Simulation summary

NiAs-type TiAs (space group P63/mmc) | r²SCAN+rVV10 | volume: 17.5 Å³ per atom
ErPtAl (space group Pnma) | r2SCAN | volume: 19.1 Å³ per atom